Simulation summary

formula; space group; method; result
MgCr₅S₈; I-4m2; r2SCAN shifted to the HSE06 gap; "refractive index in the long-wavelength limit 2.81; high-frequency dielectric constant ε∞ 7.87; real refractive index (589 nm) 3.26; birefringence Δn at long wavelengths 0.004; birefringence at 589 nm 0.231; E_onset (direct absorption, α = 1/μm) 1.72 eV"
β-thallium tellurite; -; r2SCAN+rVV10 shifted to the HSE06 gap; "refractive index in the long-wavelength limit 2.35; high-frequency dielectric constant ε∞ 5.51; real refractive index (589 nm) 2.49; birefringence Δn at long wavelengths 0.111; birefringence at 589 nm 0.149; constringence 12"
YSb₅O₁₂; R-3m; r2SCAN shifted to the HSE06 gap; "refractive index in the long-wavelength limit 2.00; high-frequency dielectric constant ε∞ 4.00; real refractive index (589 nm) 2.05; birefringence Δn at long wavelengths 0.005; birefringence at 589 nm 0.000; constringence 30"
Cu3VO6; Cmc21; r2SCAN shifted to the HSE06 gap; "refractive index in the long-wavelength limit 2.40; high-frequency dielectric constant ε∞ 5.76; real refractive index (589 nm) 2.73; birefringence Δn at long wavelengths 0.480; birefringence at 589 nm 0.653; E_onset (direct absorption, α = 1/μm) 2.46 eV"
CePrO₂Te; I4mm; r2SCAN shifted to the HSE06 gap; "refractive index in the long-wavelength limit 2.30; high-frequency dielectric constant ε∞ 5.27; real refractive index (589 nm) 2.39; birefringence Δn at long wavelengths 0.110; birefringence at 589 nm 0.121; E_onset (direct absorption, α = 1/μm) 2.87 eV"
CuVP₂S₆; P1; r2SCAN+rVV10 shifted to the HSE06 gap; "refractive index in the long-wavelength limit 2.60; high-frequency dielectric constant ε∞ 6.76; real refractive index (589 nm) 3.13; birefringence Δn at long wavelengths 0.427; birefringence at 589 nm 0.704; E_onset (direct absorption, α = 1/μm) 2.04 eV"
LiTlReCl₆; P-31c; r2SCAN+rVV10 shifted to the HSE06 gap; "refractive index in the long-wavelength limit 1.94; high-frequency dielectric constant ε∞ 3.75; real refractive index (589 nm) 2.02; birefringence Δn at long wavelengths 0.041; birefringence at 589 nm 0.054; constringence 13"
Rb₂NaZn₂F₇; I4/mmm; r2SCAN shifted to the HSE06 gap; "refractive index in the long-wavelength limit 1.45; high-frequency dielectric constant ε∞ 2.11; real refractive index (589 nm) 1.46; birefringence Δn at long wavelengths 0.000; birefringence at 589 nm 0.000; constringence 95"